KAuCl2 (potassium gold chloride) (R-3m); r2SCAN+SOC; hole-band spin splitting 0.00 meV; valence-band spin-splitting coefficient α 0.00 eV Å; conduction band spin-splitting energy 0.00 meV; conduction-band spin-splitting coefficient α 0.00 eV Å
Sr5Ge3 (strontium germanide) (I4/mcm); r2SCAN+SOC (remark: The undoped crystal's own electrons and holes change the coefficient by 10 μV/K or more up to 10²¹ per cm³ at 300 K, up to 10²¹ at 600 K and up to 10²¹ at 900 K, and the second set's often at heavier doping and lower temperature too. Those values, of which some even have their sign reversed, hang on the overlap, and on giving electrons and holes the same relaxation time. r2SCAN can close a real gap. HSE06 gives these bands no gap); intrinsic Seebeck coefficient along the a axis at 300 K 21 uV/K; intrinsic Seebeck coefficient along the a axis at 600 K 12 uV/K; intrinsic Seebeck coefficient along the a axis at 900 K -6 uV/K; intrinsic Seebeck coefficient along the c axis at 300 K -21 uV/K; intrinsic Seebeck coefficient along the c axis at 600 K -33 uV/K; intrinsic Seebeck coefficient along the c axis at 900 K -34 uV/K
La3Al2CrO9 (lanthanum aluminum chromium oxide) (P-3m1); r2SCAN+U; Weiss temperature θ_W -34 K
HfPt5Zn4 (P4/mmm); r²SCAN; maximum ρλ over the transport axes 19.2 ×10⁻¹⁶ Ω m²
C4H6O2 (Fdd2); rVV10; computed minimum direct band gap 4.713 eV
KAlSe2 (potassium aluminum selenide) (I-42d); GGA-PBEsol; lowest optical phonon frequency at Γ (imaginary shown as negative) 48.77 1/cm; direction-averaged optical dielectric constant 4.771; orientationally averaged refractive index in the long-wavelength limit 2.184; double refraction (n_e − n_o) -0.072
Sr3Fe2O4I2 (I4/mmm); PBEsol+SOC; net magnetic moment μ 0.62 μ_B/atom
FrFe2S3 (francium iron sulfide) (Cmcm); r2SCAN+rVV10 shifted to the HSE06 gap; refractive index at 589 nm for light polarized along a 2.82; index of refraction for b-polarized light (589 nm) 2.31; n (E ∥ c, λ = 589 nm) 2.93
Na3LaAs2 (P-3m1); PET-MAD-S 1.6 (machine-learned potential); average volume per atom 23.6 A^3/atom
ordered CaSe0.25Te0.75 (Cmmm); r²SCAN; average volume per atom 31.0 A^3/atom
corundum-type V2O3 (R-3c), +1.12% shear strain between [0001] and [11-20]; optB88-vdW; mean density of states in a window of roughly ±0.2 eV centred on E_F 0.886 states/eV per atom; spin polarisation of the electronic states near the Fermi level 71.85 %; highest spin moment of any atom 1.822 μB; vs experiment: unstrained V2O3 (R-3c): ordered moment = 1.2 μB (for V)
La4CuGaAs2F2 (P63/mmc); r²SCAN; mass density 6.16 g cm⁻³; energy relative to competing phases 38 meV/atom; crystal binding energy relative to isolated atoms 5.06 eV per atom; density of states at the Fermi level 0.39 per eV per atom
zinc-blende CoO; r²SCAN; E(NaCl-type) − E(this structure) 46 meV/atom
NiPdAs (nickel palladium arsenide) (P-62m); r²SCAN; ε″ (interband, 0.5 eV) 53; ε″ (interband, 0.75 eV) 26; ε″ (interband, 1 eV) 24; ε″ (interband, 1.25 eV) 23; ε″ (interband, 1.5 eV) 21; ε″ (interband, 2 eV) 19
Cs2RbTlCu4Ge4Se12(1 0 0) surface (P4cc); r²SCAN; specific surface energy 0.14 J/m^2
BiInSnCl6 (bismuth indium tin chloride) (P-31c); r2SCAN+rVV10; energy above hull (E_hull) 111 meV/atom; crystal binding energy relative to isolated atoms 2.96 eV per atom; mass density 3.72 g cm⁻³; formation energy E_f calculated with spin–orbit coupling (SOC) -1.073 eV per atom
MgAl2S4 (magnesium aluminum sulfide) (R-3m); r2SCAN+rVV10; interlayer slip barrier per unit area 1.57 meV Å⁻²; energy barrier for interlayer sliding at the more resistant gap if two exist 1.57 meV Å⁻²
LaPdSbO6 (P312), valence-band holes; r2SCAN+SOC; absolute Seebeck coefficient S(T = 300 K) at doping level N = 1e+18 cm⁻³ 757 uV/K; absolute Seebeck coefficient S(T = 300 K) at doping level N = 1e+19 cm⁻³ 559 uV/K; absolute Seebeck coefficient S(T = 300 K) at doping level N = 1e+20 cm⁻³ 363 uV/K; absolute Seebeck coefficient S(T = 300 K) at doping level N = 1e+21 cm⁻³ 179 uV/K
Li2ZnGe (lithium zinc germanide) (F-43m); HSE06; lattice constant a 6.119 Å; vs experiment: a = 6.123 Å (cubic, single crystal, 298 K, single-crystal X-ray diffraction)
ordered CdTe0.5Se0.5 (P-4m2), fluorine incorporated on the tellurium sublattice (F_Te); r2SCAN+rVV10 with HSE06 band edges; (-/+) defect level above the top of the valence band 1.11 eV; (-/+) defect level below the bottom of the conduction band 0.24 eV
ordered HgSe0.6Te0.4 (Imm2); SevenNet-l3i5 (machine-learned potential); lowest optical phonon frequency at Γ (imaginary shown as negative) 17.69 1/cm
InScGaB2N5 (Cm); r²SCAN; computed minimum direct band gap 1.898 eV
Co2Ta9S6 (cobalt tantalum sulfide) (P-62m); r²SCAN; electronic DOS at the Fermi energy 0.37 per eV per atom
Al4Si3O12 (C2/m); r²SCAN; average volume per atom 8.8 A^3/atom